Computed values

Sc6Pt5Al in P2/m, monoclinic | r²SCAN | states at the Fermi level 0.59 per eV per atom
Sc2Ti2Ge2C in I4/mmm, tetragonal | r²SCAN | states at the Fermi level 0.52 per eV per atom
Rh4Zn3Sn in R-3m, rhombohedral | r²SCAN | states at the Fermi level 0.30 per eV per atom
Ca3AgGa3Ge2 in P-62m, hexagonal | r²SCAN | states at the Fermi level 0.19 per eV per atom